Simulation summary

Ti3Ir2NiAl3 (P-62m), +1.5% biaxial strain in the (0001) plane by GGA-PBEsol → lowest optical phonon at the zone centre (negative if imaginary) 91.82 cm⁻¹
Zr3Mn4Ge4 (Immm) by r²SCAN → mean Bader basin volume (Zr) 15.2 Å³, mean Bader basin volume (Mn) 13.5 Å³, mean Bader basin volume (Ge) 20.9 Å³
Rh3HfGe2 (No. 194) by r²SCAN → field gradient Vzz (Hf) -11.1 ×10²¹ V/m², field gradient's asymmetry (Hf) 0.00, quadrupole coupling size (Hf) 907 MHz, highest NQR line (Hf) 194 MHz, field gradient Vzz (Ge) 7.21 ×10²¹ V/m², field gradient's asymmetry (Ge) 0.00
Sn12Pt4Sr (No. 204) by r²SCAN → volume 25.1 Å³ per atom
Hf2Te3 (No. 148) by r²SCAN+rVV10 → elastic constant (C11) 103 GPa, elastic constant (C12) 31.7 GPa, elastic constant (C13) 45.9 GPa, elastic constant (C33) 107 GPa, elastic constant (C44) 56.2 GPa, elastic constant (C14) 1.7 GPa
NiGeO3 (No. 148) by r²SCAN+U → rms displacement along one axis at 298 K (Ni) 0.061 Å, rms displacement along one axis at 298 K (Ge) 0.054 Å, rms displacement along one axis at 298 K (O) 0.064 Å
D022 titanium trialuminide (No. 139), In-for-Ti substitution, 1 in 16 by optB88-vdW (remark: doubtful: it includes the strain energy of another functional's geometry) → substitution energy 3.08 eV
CaCd15Zn16Se32 (I-4m2) by HSEsol → volume 25.2 Å³ per atom
tetragonal Y2BiO2(101)/trigonal Tm2O2S(01-11) by r²SCAN+rVV10 (remark: this method failed a lab check: work of separation) → work of separation 1.42 J/m²
NiSc2Y (No. 63) by r²SCAN → density 4.35 g/cm³
B2 PrMg(110) contact on rock-salt CdO(100) by r²SCAN+rVV10 with HSE06 band edges (remark: this method failed a lab check: a barrier's change between two metals on one substrate; 4f levels left out) → electron barrier -1.30 eV, hole barrier 2.18 eV
Al3Ge (No. 221) by vdW-DF2 (remark: doubtful) → mean Fermi velocity 9.040 10⁵ m/s
Au3AsS4 (No. 31) by PET-MAD-S 1.6 (machine-learned potential) (remark: without LO-TO splitting) → highest zone-center phonon 399 cm⁻¹
MoInN2 (No. 131) by r²SCAN (remark: the magnetic order is undecided) → magnetic moment 0.06 μB per atom
InAgHf (No. 63) by r²SCAN → formation energy -0.12 eV per atom
CsHgIBr2 (P21/m) by r²SCAN+rVV10 → mean Bader basin volume (Cs) 38.2 Å³, mean Bader basin volume (Hg) 24.8 Å³, mean Bader basin volume (I) 49.8 Å³, mean Bader basin volume (Br) 36.4 Å³
gadolinium pyrosilicate (No. 12) by DD-PBE0 → calculated widest gap near the Fermi level 7.500 eV, calculated gap between filled and empty levels 7.500 eV, largest spin moment on one atom 6.934 μB
PdLaAs (No. 194), (0001) face, a half layer of La termination above PdAs by r²SCAN → outer atoms move out from slab middle (La) -0.38 Å
C2H8CaO6P2 (No. 15) by r²SCAN+rVV10 → hole density of states mass 6.0 m_e, effective density of valence states at 300 K 3.7e+20 per cm³, distance to the next valence band 0.10 eV
WZr2Si2 (No. 127), neutral Si-site vacancy, 30-atom cell by GGA-PBEsol → density of states within about 0.4 eV of the Fermi level 0.461 states/eV per atom
GaAgMgLa (No. 216) by r²SCAN (remark: metallic, and in good metals electrons carry most of the heat) → bulk over shear modulus 2.62, longitudinal sound speed 3.87 km/s, transverse sound speed 1.95 km/s, mean sound speed 2.18 km/s, Debye temperature 228 K, minimum lattice thermal conductivity 0.53 W/(m K)
Pd5CaP2 (No. 71) by r²SCAN → width of hyperbolic range 0.00 eV, mean interband ε2 from 800 to 2500 nm 31
LiAg3Ru2O6 (C2/m) by r²SCAN → elastic constant (C46) -4.0 GPa
InAg2LaF8 (No. 10) by r²SCAN → electron density of states mass 0.54 m_e, effective density of conduction states at 300 K 1e+19 per cm³, distance to the next conduction band 2.33 eV, hole mass 12 m_e, hole density of states mass 16 m_e, effective density of valence states at 300 K 1.6e+21 per cm³